{"formula": "Nb₂VB₆", "sg": "P6/mmm, no. 191", "xc": "DFT-r2SCAN", "formation energy [eV per atom]": -0.74}
{"formula": "Hf₇S₁₂", "sg": "P1̄, no. 2", "xc": "DFT-r2SCAN", "formation energy [eV per atom]": -1.78}
{"formula": "Ra₂CoNbO₆", "sg": "I4/mmm, no. 139", "xc": "r²SCAN+U", "formation energy [eV per atom]": -2.65}
{"formula": "V₃Ru₄Cu", "sg": "R3̄m, no. 166", "xc": "DFT-r2SCAN", "formation energy [eV per atom]": -0.29}
{"formula": "CaCdSnF₆", "sg": "P312, no. 149", "xc": "DFT-r2SCAN", "formation energy [eV per atom]": -2.92}
{"formula": "ScInO₃", "sg": "Pnma, no. 62", "xc": "DFT-HSE06", "formation energy [eV per atom]": -2.55}
{"formula": "RbK₂TiCl₆", "sg": "R3̄, no. 148", "xc": "r²SCAN+D3(BJ)-ATM", "remark": "doubtful: it includes the strain energy of another functional's geometry", "formation energy [eV per atom]": -2.17}
{"formula": "Ti₆ZnAl₂", "sg": "C2/m, no. 12", "xc": "DFT-r2SCAN", "formation energy [eV per atom]": -0.24}
{"formula": "KNb₃O₈", "sg": "P2₁/c, no. 14", "xc": "DFT-HSE06", "formation energy [eV per atom]": -2.67}
{"formula": "K₄PbNp₃O₁₂", "sg": "Im3̄m, no. 229", "xc": "DFT-r2SCAN", "formation energy [eV per atom]": -2.67}
{"formula": "LuRu₃O₉", "sg": "P2₁/m, no. 11", "xc": "DFT-r2SCAN", "formation energy [eV per atom]": -1.61}
{"formula": "SrCrO₄", "sg": "Pnma, no. 62", "lab value": "SrCrO4 (monoclinic, P21/c): formation enthalpy -1435 kJ/mol", "xc": "DFT-PBEsol", "formation energy [eV per atom]": -2.44}